Simulation summary

Calculations on the (100) surface of tetragonal Co3Ag2Cu2 (I4mm) (5.3 Å slab) with HISS yield an electronic density of states near the Fermi level (within about 0.2 eV) of 0.256 states/eV per atom, a spin polarization P close to the Fermi level of -1.79 % and a maximum site-projected spin moment of 2.005 μ_B.
With BEEF-vdW, we obtain for hexagonal Sc3CuZn3Si2 (P-62m) an electronic density of states near the Fermi level (within about 0.2 eV) of 0.309 states/eV per atom.
Calculations on alpha-Sr2VO4 with MVS yield an electronic density of states near the Fermi level (within about 0.2 eV) of 0.290 states/eV per atom, a spin polarization P close to the Fermi level of 92.09 % and a maximum site-projected spin moment of 0.981 μ_B.
Calculations on the (11-20) surface of rhombohedral PdAuIn (R-3m) (4.4 Å slab) with r²SCAN+SOC yield an electronic density of states near the Fermi level (within about 0.2 eV) of 0.532 states/eV per atom.
With DFT-r2SCAN, we obtain for D022 NbPd3 (-1.5% isotropic strain within the (110) plane) an electronic density of states near the Fermi level (within about 0.2 eV) of 0.446 states/eV per atom, a Fermi velocity averaged over the Fermi surface of 4.777 10⁵ m/s, an E_strained − E_unstrained of 8.485 meV per atom and a mean biaxial stress (tension positive) of -6.013 GPa.
With DFT-PBEsol, we obtain for the (100) surface of NbNiAs (Pnma) (9.4 Å film) an electronic density of states near the Fermi level (within about 0.2 eV) of 0.723 states/eV per atom.
With HISS+SOC, we obtain for a (001) film of RhPt2Bi4 (about 12 Å thick (on the ordered crystal's own axes), with Sb for the outermost Bi) an electronic density of states near the Fermi level (within about 0.2 eV) of 0.455 states/eV per atom.
With DFT-PBEsol, we obtain for monoclinic CaAuInGa (C2/m) (P = 4.5 GPa) an electronic density of states near the Fermi level (within about 0.2 eV) of 0.306 states/eV per atom.
Calculations on Cu2GaSi (P4/mmm) (on the lattice of Ni2GaSi) with MS2 yield an electronic density of states near the Fermi level (within about 0.2 eV) of 0.364 states/eV per atom.
Calculations on orthorhombic La2AuSi (Amm2) with DFT-HSE06 yield an electronic density of states near the Fermi level (within about 0.2 eV) of 0.668 states/eV per atom and a Fermi velocity averaged over the Fermi surface of 3.084 10⁵ m/s.
Calculations on tetragonal AuAgIn (I4mm) with r²SCAN-L yield an electronic density of states near the Fermi level (within about 0.2 eV) of 0.300 states/eV per atom and a Fermi velocity averaged over the Fermi surface of 11.58 10⁵ m/s.
With rev-vdW-DF2, we obtain for MoN (P63/mmc) (+2.4% biaxial strain in the (10-10) plane) an electronic density of states near the Fermi level (within about 0.2 eV) of 0.415 states/eV per atom.
With HLE17, we obtain for trigonal VPtSe2Te2 (P-3m1) (at the lattice parameters of TaPtSe2Te2) an electronic density of states near the Fermi level (within about 0.2 eV) of 0.352 states/eV per atom, a spin polarization P close to the Fermi level of 51.91 % and a maximum site-projected spin moment of 2.146 μ_B.
Calculations on WZrS2Se2 (P3m1) (on the lattice of WVS2Se2) with rVV10 yield an electronic density of states near the Fermi level (within about 0.2 eV) of 0.380 states/eV per atom.
Calculations on rhombohedral Ni3In2Se2 (R-3m) (P = 8 GPa) with r²SCAN+SOC yield an electronic density of states near the Fermi level (within about 0.2 eV) of 0.470 states/eV per atom.
With BLYP, we obtain for AgB (I4/mmm) an electronic density of states near the Fermi level (within about 0.2 eV) of 0.319 states/eV per atom and a Fermi velocity averaged over the Fermi surface of 7.672 10⁵ m/s.